Be3Mn4Ge3O12Se (P-43n) was studied in r2SCAN+U, where its bulk modulus B_0 equals 111 GPa.

Within DFT (r2SCAN), Rb2AgBrF8 (Immm) is found to have a vibrational Helmholtz energy A_vib at 50 K of 40 meV/atom, a vibrational Helmholtz energy A_vib at 100 K of 35 meV/atom, a vibrational Helmholtz energy A_vib at 200 K of 15 meV/atom, a vibrational Helmholtz energy A_vib at 298 K of -14 meV/atom, a vibrational Helmholtz energy A_vib at 600 K of -145 meV/atom and a vibrational Helmholtz energy A_vib at 1000 K of -377 meV/atom.